DFT results

Formula; Space group; Method; Result
Sn₅Cd₂Se₃Te₄; Imm2; PBEsol; "cell volume 782.3 Å³; number of atoms in the cell 28"
CrFe3; Pm-3n; r²SCAN; "unit-cell volume 97.28 Å³; number of formula units Z 2"
SnGeS₃; P2₁/c; rev-vdW-DF2; "unit-cell volume 487.1 Å³; number of formula units Z 4; volume per atom 24.36 Å³"
Cr4Ge3; C2/m; r²SCAN; unit cell volume (Z = 2) 223.2 Å³
Al₃Ga₂PAs₄; Imm2; HSE12; "unit cell volume 446.1 Å³; number of formula units Z 2"
CoRhAl6; P-6m2; PET-OMat-S (machine-learned potential); "unit-cell volume 119.3 Å³; number of formula units Z 1"
CdSnSe₂; P4/mmm; SCAN; unit cell volume (Z = 1) 99.20 Å³
NaCl-type SnS; -; r²SCAN; cell volume V (8 atoms) 196.2 Å³
TiRuAgGa; I-4m2; PBEsol; "volume of the conventional unit cell 118.0 Å³; number of atoms in the cell 8"
Li₂PdF₄; P2₁/c; r²SCAN; "conventional cell volume 172.1 Å³; number of formula units Z 2"
B2 IrAl; Pm-3m; PBE+D3; "cell volume V 26.62 Å³; number of formula units Z 1"
β-TeI; C2/m; r2SCAN+rVV10; "unit cell volume 619.7 Å³; number of formula units Z 8; volume per atom 38.73 Å³"
Hf₂NbRh₆Zn₃; Immm; HSE06; volume of the unit cell (24 atoms) 358.0 Å³
B₃₇N₃₅; Cm; r²SCAN; unit-cell volume (Z = 2) 1328 Å³
Sr₃CrO₅; P4/mmm; r2SCAN+U; "volume of the unit cell 252.9 Å³; number of atoms in the cell 18"
Ca₄Nb₆O₁₉; I23; r2SCAN+rVV10; unit-cell volume (58 atoms) 780.1 Å³
Cu2GaAlSe4; I-4; HSE06; "cell volume 352.8 Å³; number of atoms in the cell 16; volume per atom 22.05 Å³"
TiRu2IrO8; P2/m; MACE-MPA-0 (machine-learned potential); "unit cell volume 131.6 Å³; number of atoms in the cell 12"
TiCr2NbO8; C222; r²SCAN; "cell volume V 274.7 Å³; number of formula units Z 2; volume per atom 11.45 Å³"
Ag₅FCl₄; I4/mmm; WC; "cell volume V 403.6 Å³; number of formula units Z 2"
VSiO₃; R3c; r2SCAN+U; "unit-cell volume (hexagonal axes) 268.2 Å³; number of atoms in the cell 30"
WC-type ZrSe; -; rMS-RPBEl; "unit cell volume 40.08 Å³; number of formula units Z 1"
PdPtSi₂S₆; Cm; r2SCAN+rVV10; unit cell volume (Z = 2) 415.3 Å³
TmOsB₄; Pbam; r²SCAN; "unit cell volume 239.3 Å³; number of atoms in the cell 24"
Sr3La2Pt4Zn2; P-3m1; r2SCAN+rVV10; unit cell volume (11 atoms) 296.4 Å³
C₂₈H₁₂F₄N₄O₂S₂; P-1; r2SCAN+D3(BJ); "cell volume V 569.3 Å³; number of atoms in the cell 52"
Li₂AuCl₃; P-3m1; PBE+D3; "conventional cell volume 109.8 Å³; number of formula units Z 1"
Na₄Ti₁₁O₂₄; C2/m; r²SCAN; unit cell volume (156 atoms) 1883 Å³
gamma-CuBr; F-43m; PBE; unit cell volume (Z = 4) 187.1 Å³
Mg2ZrO4; Pbam; r²SCAN; "unit-cell volume 160.4 Å³; number of atoms in the cell 14"
clinoenstatite (MgSiO3); P21/c; rigid-ion Morse (force field); "volume of the unit cell 429.6 Å³; number of formula units Z 8"
Ti₃ZrCrN₅; Cm; PET-OMat-S (machine-learned potential); volume of the conventional unit cell (20 atoms) 201.0 Å³